Calculated properties

Within r2SCAN+rVV10, CsSbAs (space group Fmmm) is found to have a volume of the unit cell of 1090 Å³, a number of atoms in the cell of 24 and a volume per atom of 45.41 Å³.
Ca2Cu3ZnSn4 (space group P-4m2) was studied in r2SCAN, where its unit cell volume equals 213.8 Å³ and its number of atoms in the cell equals 10.
Within LDA, cubic lead hafnium oxide (space group Pm-3m) is found to have a unit-cell volume (Z = 1) of 68.08 Å³.
Within PBEsol, Rb2KTlBr4 (space group P2/m) is found to have a cell volume V of 300.9 Å³ and a number of atoms in the cell of 8.
Within r2SCAN+SOC, Cd2RuSc2 (space group I4/mmm) is found to have a conventional cell volume (10 atoms) of 194.8 Å³.
Within r2SCAN, Tl2YNa (space group P4/mmm) is found to have a unit-cell volume (Z = 1) of 105.8 Å³ and a volume per atom of 26.46 Å³.
RbMgInF4 (space group I4mm) was studied in r2SCAN, where its cell volume V equals 231.4 Å³, its number of atoms in the cell equals 14 and its volume per atom equals 16.53 Å³.
Within PBEsol, lithium gallium ditelluride (space group P3m1) is found to have a volume of the unit cell of 105.2 Å³ and a number of formula units Z of 1.
Within HISS, Ni2Nb3 (space group P6_3/mmc) is found to have a unit-cell volume of 161.2 Å³, a number of formula units Z of 2 and a volume per atom of 16.12 Å³.
Within PBEsol, disodium peroxide (space group Cmce) is found to have a volume of the conventional unit cell of 206.4 Å³, a number of formula units Z of 4 and a volume per atom of 12.90 Å³.
InY3O (space group Pm-3m) was studied in r2SCAN, where its volume of the conventional unit cell (Z = 1) equals 108.7 Å³.
Ga2ZnPo4 (space group Ama2) was studied in PET-MAD-S 1.6 (machine-learned potential), where its unit cell volume equals 927.6 Å³ and its number of atoms in the cell equals 28.